DFT results

compound  space group  method  volume of the unit cell (8 atoms) [Å³]
WCoNi2  I4/mmm, tetragonal  PBEsol  91.15